DFT results

GGA-PBEsol predicts that manganese mononitride (MnN) (I4/mmm) has a unit cell volume (4 atoms) of 34.12 Å³.

GGA-PBEsol gives Ca5PdAg4 (P4/mmm) a cell volume of 234.6 Å³ and a number of formula units Z of 1.

MACE-MPA-0 (machine-learned potential) predicts that CePtSi2 (Cmcm) has a volume of the unit cell of 303.6 Å³ and a number of atoms in the cell of 16.

r²SCAN gives indium fluoride (InF3) (R-3c) a unit cell volume (hexagonal axes) of 354.8 Å³ and a number of formula units Z of 6.

r²SCAN+rVV10 gives RbAgZrTe3 (P21/m) a unit cell volume (Z = 2) of 385.2 Å³.

r²SCAN gives SnCd5SeTe5 (Pm) a cell volume (12 atoms) of 387.3 Å³.

B1WC predicts that K2TlGaSe6 (Cm) has a cell volume V of 564.6 Å³, a number of atoms in the cell of 20 and a volume per atom of 28.23 Å³.

DFT-LDA gives rhombohedral cadmium metastannate a conventional cell volume (hexagonal axes) of 377.4 Å³, a number of atoms in the cell of 30 and a volume per atom of 12.58 Å³.

HSE gives ZnAlPS (R3m) a cell volume (hexagonal axes, 12 atoms) of 242.5 Å³.

HSE06+D3 gives ZrSn2S4Se2 (C2/m) a unit cell volume (18 atoms) of 439.6 Å³.

PET-OMat-S (machine-learned potential) gives TiMoW2Fe8 (P3m1) a cell volume V (Z = 1) of 146.8 Å³.

rVV10 predicts that ZrSSe (P3m1) has a unit-cell volume of 73.63 Å³ and a number of atoms in the cell of 3.